Computed values

| Crystal | Symmetry | Theory | Intensity reflection coefficient at 450 nm [%] | Intensity reflection coefficient at 550 nm [%] | Intensity reflection coefficient at 633 nm [%] | Intensity reflection coefficient at 650 nm [%] |
|---|---|---|---|---|---|---|
| tetragonal IrLa2MgSr | P4/mmm, No. 123 | r²SCAN | 47 | 56 | 52 | 52 |
| tetragonal Pd3Zn2 | P4/mmm, No. 123 | r²SCAN | 52 | 58 | 62 | 63 |
| hexagonal BCaIr | P-6m2, No. 187 | r²SCAN | 53 | 40 | 30 | 28 |
| hexagonal CoGeMn | P-62m, No. 189 | r²SCAN | 57 | 58 | 55 | 55 |
| tetragonal B2CaCoNi | I-4m2, No. 119 | r²SCAN | 37 | 49 | 49 | 51 |
| tetragonal Ca2Ir4Si3Ti | P-4m2, No. 115 | r²SCAN | 43 | 49 | 51 | 50 |
| tetragonal AgTi2Zn3 | P4/mmm, No. 123 | r²SCAN | 48 | 51 | 58 | 59 |
| orthorhombic S2Sc4Sn | Cmcm, No. 63 | r²SCAN | 42 | 41 | 46 | 46 |
| hexagonal CCrGaTi | P-6m2, No. 187 | r²SCAN | 45 | 52 | 53 | 52 |
| hexagonal AlLaPd | P-62m, No. 189 | r²SCAN | 47 | 58 | 53 | 54 |
| tetragonal AlZn8 | I4/mmm, No. 139 | r²SCAN | 84 | 79 | 77 | 77 |
| cubic NbNi4Rh | F-43m, No. 216 | r²SCAN | 63 | 64 | 65 | 66 |
| Y2Ni2Si3 | Cmcm | r²SCAN | 44 | 50 | 50 | 51 |
| CaPd2Au | P4/mmm | r²SCAN | 49 | 50 | 53 | 53 |
| tetragonal ordered CaMg0.5Zn1.5Pt2 | P-4m2, No. 115 | r²SCAN | 52 | 64 | 64 | 64 |
| orthorhombic AgAu3Pd2 | Fddd, No. 70 | r²SCAN | 52 | 55 | 59 | 60 |
| cubic NbRuTaW | F-43m, No. 216 | r²SCAN | 60 | 64 | 70 | 71 |
| hexagonal MgTi3 | P-6m2, No. 187 | r²SCAN | 52 | 53 | 60 | 60 |
| Ba3InGaGe2 | Imm2 | r²SCAN | 45 | 44 | 43 | 43 |
| TlPdSe | C2/m | r2SCAN+rVV10 | 48 | 49 | 50 | 50 |
| Hf6NiBi2 | P-62m | r²SCAN | 46 | 48 | 52 | 54 |
| orthorhombic gadolinium monosilicide | Pnma, No. 62 | r²SCAN | 44 | 42 | 43 | 43 |
| monoclinic Ag6Ba2InMg | C2/m, No. 12 | r²SCAN | 64 | 71 | 71 | 70 |
| monoclinic P2S3SbSc6 | C2/m, No. 12 | r²SCAN | 32 | 31 | 29 | 28 |